First-principles data

compound & symmetry & case & theory & remark & result \\
\hline
monoclinic Gd$_{8}$O$_{8}$Pb$_{3}$ & C2/m & - & r²SCAN & - & energy above hull 0.0 meV/atom; cohesive energy 6.16 eV/atom; states at Fermi level 0.05 per eV per atom; unenhanced Sommerfeld coefficient 2.5 mJ/(mol K²); density 8.79 g/cm³; formation energy with spin-orbit coupling -2.842 eV/atom \\
Ca8NiZn2 & C2/m & - & r²SCAN & - & energy above hull 63 meV/atom; cohesive energy 2.26 eV/atom; states at Fermi level 0.74 per eV per atom; unenhanced Sommerfeld coefficient 19.0 mJ/(mol K²); density 2.30 g/cm³ \\
hexagonal MgMn$_{6}$Si$_{6}$ & P6/mmm & - & r²SCAN & - & energy above hull 75 meV/atom; cohesive energy 4.03 eV/atom; states at Fermi level 0.44 per eV per atom; unenhanced Sommerfeld coefficient 13.4 mJ/(mol K²); density 5.11 g/cm³ \\
ThPdP2 & I-4m2 & - & r²SCAN & - & energy above hull 4 meV/atom; cohesive energy 5.37 eV/atom; states at Fermi level 0.27 per eV per atom; unenhanced Sommerfeld coefficient 2.52 mJ/(mol K²); density 8.39 g/cm³; formation energy with spin-orbit coupling -1.162 eV/atom \\
orthorhombic CoTaTe$_{5}$ & Cmcm & - & PBEsol+DMFT & - & electronic heat capacity coefficient γ 9.331 mJ/(mol K²) \\
monoclinic Ca$_{4}$CuPd$_{2}$ & Cm & - & r²SCAN & - & energy above hull 60 meV/atom; cohesive energy 3.34 eV/atom; states at Fermi level 0.38 per eV per atom; unenhanced Sommerfeld coefficient 6.30 mJ/(mol K²); density 3.92 g/cm³ \\
Pd2CuIn & P4/mmm & - & r²SCAN & - & energy above hull 16 meV/atom; cohesive energy 4.05 eV/atom; states at Fermi level 0.23 per eV per atom; unenhanced Sommerfeld coefficient 2.20 mJ/(mol K²); density 10.65 g/cm³ \\
rhombohedral KTe$_{2}$Y & R$\bar{3}$m & - & PET-OMAD-S (machine-learned potential) & - & mean linear thermal expansion coefficient at 300 K 19.52 10⁻⁶/K; mean Grüneisen parameter at 300 K 1.427; heat capacity at constant pressure at 300 K 99.96 J/(mol K); entropy at 298.15 K 177.48 J/(mol K) \\
cubic MgNiPdZn & F$\bar{4}$3m & - & r²SCAN & - & energy above hull 101 meV/atom; cohesive energy 3.37 eV/atom; states at Fermi level 0.45 per eV per atom; unenhanced Sommerfeld coefficient 4.24 mJ/(mol K²); density 7.76 g/cm³ \\
LiScSiO4 & Pnma & - & a learned potential, quasi-harmonic to first order, at constant pressure, without any electrons' part, on a structure that the potential relaxed and DFT didn't & - & heat capacity at constant pressure at 300 K by a learned potential 121.1 J/(mol K) \\
cubic PtSSb & P2$_{1}$3 & - & r²SCAN & - & isochoric heat capacity (50 K) 24.3 J/(mol K); isochoric heat capacity (100 K) 49.2 J/(mol K); isochoric heat capacity (200 K) 66.3 J/(mol K); isochoric heat capacity (298 K) 70.8 J/(mol K); isochoric heat capacity (600 K) 73.8 J/(mol K); isochoric heat capacity (1000 K) 74.4 J/(mol K) \\
Zn-doped Cu$_{3}$Sn (Zn on 2/10 Sn sites) & - & - & r²SCAN & - & volume change on forming from the elements -8.09 %; heat of formation -0.01020 eV/atom; energy above competing phases 0.022 eV/atom \\
tetragonal Al$_{8}$Cu$_{4}$Dy & I4/mmm & - & r²SCAN & - & isochoric heat capacity (50 K) 56 J/(mol K); isochoric heat capacity (100 K) 161 J/(mol K); isochoric heat capacity (200 K) 261 J/(mol K); isochoric heat capacity (298 K) 292 J/(mol K); isochoric heat capacity (600 K) 316 J/(mol K); isochoric heat capacity (1000 K) 321 J/(mol K) \\
tetragonal Ag$_{3}$S$_{4}$Si & I$\bar{4}$2m & - & r²SCAN & - & energy above hull 30 meV/atom; cohesive energy 3.50 eV/atom; states at Fermi level 0.91 per eV per atom; unenhanced Sommerfeld coefficient 17.12 mJ/(mol K²); density 4.59 g/cm³ \\
rhombohedral Co$_{9}$ScTi$_{2}$ & R$\bar{3}$m & - & r²SCAN & - & energy above hull 40 meV/atom; cohesive energy 4.83 eV/atom; states at Fermi level 0.97 per eV per atom; unenhanced Sommerfeld coefficient 27.4 mJ/(mol K²); density 7.38 g/cm³ \\
tetragonal V$_{4}$W$_{5}$(100) surface & I4/mmm & 9.2 Å thick film & PBEsol+DMFT & - & electronic heat capacity coefficient γ 82.152 mJ/(mol K²) \\
rhombohedral Co$_{3}$Pt$_{2}$ & R$\bar{3}$m & - & PBEsol+DMFT & - & electronic heat capacity coefficient γ 92.20 mJ/(mol K²) \\
orthorhombic AgMgZn & Imma & - & r²SCAN & - & energy above hull 0.0 meV/atom; cohesive energy 2.19 eV/atom; states at Fermi level 0.25 per eV per atom; unenhanced Sommerfeld coefficient 1.80 mJ/(mol K²); density 6.29 g/cm³ \\
SrRh2Al8 & Pbam & - & r²SCAN & - & energy above hull 0.0 meV/atom; cohesive energy 4.39 eV/atom; states at Fermi level 0.14 per eV per atom; unenhanced Sommerfeld coefficient 3.7 mJ/(mol K²); density 4.37 g/cm³ \\
Mn3Co8Si5 & Pm-3m & - & r²SCAN & - & energy above hull 5 meV/atom; cohesive energy 4.91 eV/atom; states at Fermi level 0.19 per eV per atom; unenhanced Sommerfeld coefficient 7.0 mJ/(mol K²); density 7.46 g/cm³ \\
rhombohedral CaLa$_{2}$Pd$_{9}$ & R$\bar{3}$m & - & r²SCAN & - & energy above hull 57 meV/atom; cohesive energy 4.59 eV/atom; states at Fermi level 0.45 per eV per atom; unenhanced Sommerfeld coefficient 12.7 mJ/(mol K²); density 9.29 g/cm³ \\
orthorhombic CoFe$_{4}$Ir$_{7}$ & Cmmm & - & PBEsol+DMFT & not the ground state & electronic heat capacity coefficient γ 101.57 mJ/(mol K²) \\
tetragonal Cu$_{3}$FeZr$_{4}$(110) surface & P4/mmm & 6.8 Å thick film & PBEsol+DMFT & - & electronic heat capacity coefficient γ 19.560 mJ/(mol K²) \\
YTi2Ga2 & I4/mmm & - & PBEsol+DMFT & - & electronic heat capacity coefficient γ 26.830 mJ/(mol K²) \\